* (11-20)-oriented CdZn4Se4Te surface (R3m), 4.1-Å-thick slab: HISS+SOC calculated smallest direct gap 3.512 eV
* Fd-3m Lu2Ti2O7(110) on Fm-3m RbI(110), fit 2: r2SCAN+rVV10 with HSE06 band edges valence offset (film less substrate) -1.05 eV, conduction offset (film less substrate) -1.39 eV
* MgAl2S4 (R-3m): HSE06+D3 lattice constant a 3.675 Å, lattice constant c 37.00 Å, density 2.377 g/cm³, mean distance to the nearest neighbour 2.254 Å
* Ni2C (P42/mnm), in the unit cell of Ni2N: LDA (VWN) density of states within about 0.2 eV of the Fermi level 0.332 states/eV per atom
* GaSi2Te6 (C2/c): r2SCAN+rVV10 field gradient Vzz (Ga) -3.34 ×10²¹ V/m², field gradient's asymmetry (Ga) 0.17, quadrupole coupling size (Ga) 13.8 MHz, highest NQR line (Ga) 6.93 MHz, field gradient Vzz (Si) 0.86 ×10²¹ V/m², field gradient's asymmetry (Si) 0.66
* Gd2S3-type Y2O3 (Pnma), Mn on Y's site, site 4c at 0.26 0.25 0.95: r2SCAN with HSE06 band edges (remark: further charges may be stable) unpaired electrons (charge +3) 1, unpaired electrons (charge +2) 2, unpaired electrons (charge +1) 3, unpaired electrons (charge 0) 4, unpaired electrons (charge -1) 5
* Na2PbTcCl8 (P2/m): hybrid DFT (HSE06) calculated least direct gap 1.89 eV
* Na3YPu2S6 (C2/m): DFT (r2SCAN) mean Bader basin volume (Na) 9.5 Å³, mean Bader basin volume (Y) 14.5 Å³, mean Bader basin volume (Pu) 20.4 Å³, mean Bader basin volume (S) 33.0 Å³
* YCo3O6 (C2/m), negative charge carriers (e⁻): HSE06+SOC Seebeck coefficient at 300 K (doping 1e+18 per cm³) -672 μV/K, Seebeck coefficient at 300 K (doping 1e+19 per cm³) -475 μV/K, Seebeck coefficient at 300 K (doping 1e+20 per cm³) -281 μV/K, Seebeck coefficient at 300 K (doping 1e+21 per cm³) -114 μV/K
* beta-LiAg (Pm-3m): DFT (r2SCAN) electron phonon coupling lambda 0.41, three lowest branches share of lambda 79 %, superconducting temperature 0.15 K, superconducting temperature anisotropic 0.18 K, superconducting temperature by McMillan's formula 0.20 K, superconducting temperature by Allen and Dynes formula 0.21 K
* TaMoCo6 (P-6m2), (10-10) surface: DFT (r2SCAN) surface energy 2.57 J/m²
* MgRh2 (P63/mmc): DFT (r2SCAN) unscreened plasma energy of free electrons 4.89 eV, least unscreened plasma energy over polarisations 3.36 eV, lowest plasmon 9.45 eV, plasmonic quality −ε1/ε2 at 633 nm 0.27, sunlight absorbed by an opaque piece 34 %, daylight through a 10 nm film 20 %